First-principles data

MgZnO2 (I-42d), electrons as charge carriers; r2SCAN with spin–orbit coupling; (S²σ/τ)_max at T = 300 K 2.3 ×10¹⁰ W/(m K² s); (S²σ/τ)_max at T = 600 K 6.3 ×10¹⁰ W/(m K² s); (S²σ/τ)_max at T = 900 K 11 ×10¹⁰ W/(m K² s)
C12H16Br2CuN2O3 (P-1); HSE; size of the largest magnetic moment inside any copper atomic sphere 0.71 μB